Simulation summary

Sr3PbS (space group Cmcm) by r²SCAN -> conventional cell volume 711.2 Å³, number of formula units Z 4, volume per atom 35.56 Å³
In₈N₇As (space group Fmm2) by GGA-PBEsol -> conventional cell volume 1070 Å³, number of formula units Z 4, volume per atom 16.71 Å³
perovskite KCoF₃ by PBEsol, at 300 K with vibrations, on the crystal relaxed again in that -> conventional cell volume 66.80 Å³, number of atoms in the cell 5
Tl₂NaSbO₄ (space group I4̄) by r²SCAN (remark: doubtful: it relaxed to a cell whose proportions differ from the given one's by over 8%) -> conventional cell volume (16 atoms) 311.6 Å³, volume per atom 19.48 Å³
Pb₂ZrTiO₆ (space group P4/mmm) by GGA-PBEsol -> conventional cell volume (10 atoms) 131.9 Å³
AgVS₂ (space group Cm) by r2SCAN+rVV10 -> conventional cell volume 289.3 Å³, number of atoms in the cell 16
Sr₂CdSb₂ (space group Cmc2₁) by r²SCAN -> conventional cell volume 684.2 Å³, number of formula units Z 4
BeSe (space group P42/mnm) by PET-MAD-S 1.6 (machine-learned potential) -> conventional cell volume (Z = 4) 143.9 Å³, volume per atom 17.99 Å³
H₃CdSBr₃ (space group P1) by rev-vdW-DF2 -> conventional cell volume 183.1 Å³, number of formula units Z 1, volume per atom 22.89 Å³
Mg₃Si₂GeN₃P₃ (space group P31m) by optB88-vdW -> conventional cell volume (12 atoms) 199.8 Å³, volume per atom 16.65 Å³
CrGe₁₅Te₈Se₈ (space group P1) by r²SCAN -> conventional cell volume 819.8 Å³, number of formula units Z 1
MgHgO₂ (space group Pmmn) by r²SCAN -> conventional cell volume 99.18 Å³, number of formula units Z 2, volume per atom 12.40 Å³
ZrFe₃Ge₂ (space group Pnma) by r²SCAN -> conventional cell volume 347.8 Å³, number of atoms in the cell 24, volume per atom 14.49 Å³
B2 CaCd (space group Pm-3m) by PET-OMat-S (machine-learned potential) -> conventional cell volume 57.11 Å³, number of formula units Z 1, volume per atom 28.56 Å³
ordered CuBr₀.₅I₀.₅ (space group P3m1) by GGA-PBEsol -> conventional cell volume (4 atoms) 96.20 Å³, volume per atom 24.05 Å³
rocksalt ZrN by LDA -> conventional cell volume (Z = 4) 92.67 Å³
Ni₅PtAl₂ (space group I4/mmm) by GGA-PBEsol -> conventional cell volume (Z = 2) 185.9 Å³
Zr₅Pb₃ (space group P6₃/mcm) by revPBE -> conventional cell volume (16 atoms) 387.4 Å³, volume per atom 24.21 Å³
Cs₂Cd₂SSe₂ (space group C2/m) by optB88-vdW -> conventional cell volume (Z = 2) 472.2 Å³
Ge₂PN₃ (space group P2₁) by r²SCAN -> conventional cell volume 146.6 Å³, number of atoms in the cell 12, volume per atom 12.22 Å³
PuRu3C (space group Pm-3m) by GGA-PBEsol -> conventional cell volume 69.28 Å³, number of formula units Z 1
R8 Si (space group R-3) by LDA -> conventional cell volume (hexagonal axes, 24 atoms) 418.3 Å³, volume per atom 17.43 Å³
D022 NbAl₃ by GGA-PBE -> conventional cell volume 128.0 Å³, number of formula units Z 2
Rh₃Sn (space group Fmmm) by HSE -> conventional cell volume (16 atoms) 238.7 Å³